{"formula": "ZnNiCr2", "sg": "P4/mmm", "xc": "r²SCAN", "isotropic Poisson ratio (VRH)": 0.308}
{"formula": "Mo5Ti3", "sg": "Im-3m", "xc": "GGA-PBEsol", "isotropic Poisson ratio (VRH)": 0.435}
{"formula": "TaZrMo4", "sg": "F-43m", "xc": "HSE06", "isotropic Poisson ratio (VRH)": 0.353, "speed of sound (longitudinal, polycrystalline) [km s⁻¹]": 5.662, "polycrystalline transverse sound velocity [km s⁻¹]": 2.699, "Debye temperature derived from elastic moduli [K]": 348.9}
{"formula": "Sr2Ge", "sg": "Fm-3m", "xc": "LDA", "isotropic Poisson ratio (VRH)": 0.262, "speed of sound (longitudinal, polycrystalline) [km s⁻¹]": 3.793, "polycrystalline transverse sound velocity [km s⁻¹]": 2.153, "Debye temperature derived from elastic moduli [K]": 218.6}